First-principles data

PET-OMAD-S (machine-learned potential) run on tetragonal LiAgCl2 (P4/mmm) finished: unit cell volume (Z = 1) = 76.21 Å³
PBEsol run on hexagonal MnAl2Ga (P6_3/mmc) finished: unit cell volume = 115.7 Å³, number of atoms in the cell = 8
r2SCAN run on cubic Cs2AgAlF6 (Fm-3m) finished: unit cell volume = 657.2 Å³, number of atoms in the cell = 40, volume per atom = 16.43 Å³
r2SCAN run on β-FeP4 (C2/c) finished: unit cell volume (Z = 8) = 579.2 Å³, volume per atom = 14.48 Å³
PBEsol run on AgInS2O8 (C2/m) finished: unit cell volume = 329.3 Å³, number of atoms in the cell = 24
r2SCAN run on La2IrRhB2N2 (P-4m2) finished: unit cell volume = 113.1 Å³, number of formula units Z = 1
PET-MAD-S 1.6 (machine-learned potential) run on La4TeS3O4 (Cm) finished: unit cell volume = 490.0 Å³, number of atoms in the cell = 24, volume per atom = 20.42 Å³
PBEsol run on tetragonal Sr2GaTaO6 (I4/m) finished: unit cell volume = 243.2 Å³, number of atoms in the cell = 20
r2SCAN run on BaCaMg10 (Pmmm) finished: unit cell volume = 335.3 Å³, number of atoms in the cell = 12, volume per atom = 27.94 Å³
r2SCAN run on cubic MgYPt2 (Fm-3m) finished: unit cell volume = 299.2 Å³, number of formula units Z = 4
PET-OMat-S (machine-learned potential) run on Ti8Fe6IrPt (I4/mmm) finished: unit cell volume = 433.6 Å³, number of atoms in the cell = 32
LDA run on tetragonal RuRhPt2 (P4/mmm) finished: unit cell volume = 55.70 Å³, number of atoms in the cell = 4, volume per atom = 13.93 Å³
r2SCAN run on orthorhombic Ti3Ta2NbMn3Ru3 (Cmm2) finished: unit cell volume (Z = 2) = 344.1 Å³
HSE06 run on rhombohedral CsLaIn2Cl6 (R3) finished: unit cell volume (hexagonal axes, Z = 3) = 1180 Å³, volume per atom = 39.34 Å³
BEEF-vdW run on hexagonal LiBa2P (P6_3/mmc) finished: unit cell volume (8 atoms) = 295.0 Å³
rev-vdW-DF2 run on monoclinic ZrSeTe (C2) (remark: doubtful: it relaxed to a cell whose proportions differ from the given one's by over 8%) finished: unit cell volume = 670.6 Å³, number of atoms in the cell = 24